DFT results

When YTiRuO<sub>6</sub> (C2/m) is calculated with hybrid DFT (HSE06), the unit cell volume is 434.5 Å³, the number of atoms in the cell is 36 and the volume per atom is 12.07 Å³. When Li<sub>3</sub>Ag (Fm-3m) is calculated with SevenNet-l3i5 (machine-learned potential), the unit cell volume is 271.2 Å³, the number of atoms in the cell is 16 and the volume per atom is 16.95 Å³. When CuZnAuF<sub>6</sub> (C2/c) is calculated with DFT (r2SCAN), the unit cell volume is 476.6 Å³ and the number of formula units Z is 4. We ran DFT-PBEsol on LuInW<sub>2</sub>O<sub>8</sub> (P-3m1) and found that its unit cell volume (Z = 1) is 224.8 Å³.